* Ba7RuBi2 in Cmc2_1: r²SCAN+rVV10 cell volume 1767 Å³, number of atoms in the cell 40
* Nb3O7 in P2_1/m: r²SCAN+rVV10 cell volume (Z = 2) 253.8 Å³
* La3Cr3O8 in Pmmm: r2SCAN cell volume 172.5 Å³, number of formula units Z 1
* Ag2SiSe3 in P2_1/c: PET-OMat-S (machine-learned potential) cell volume 603.4 Å³, number of formula units Z 4
* willemite (Zn2SiO4): vdW-DF3-opt2 cell volume (hexagonal axes) 1586 Å³, number of atoms in the cell 126
* ordered AlP0.5As0.5 in P3m1: r2SCAN cell volume 260.2 Å³, number of atoms in the cell 12
* HfGeO4 in P-4m2: revPBE cell volume (6 atoms) 66.73 Å³
* Fr4CdP2 in R-3m: PET-MAD-S 1.6 (machine-learned potential) cell volume (hexagonal axes, 21 atoms) 961.1 Å³
* AgDyO2 in I41/amd: PBE cell volume 237.1 Å³, number of formula units Z 4
* Ni3ZnN in P63/mmc: r2SCAN cell volume 312.9 Å³, number of atoms in the cell 30, volume per atom 10.43 Å³
* TiNb3C2N2 in I4/mmm: PET-OMat-S (machine-learned potential) cell volume (16 atoms) 174.9 Å³
* BaCaBi in I4/mmm: r²SCAN+rVV10 cell volume (12 atoms) 466.3 Å³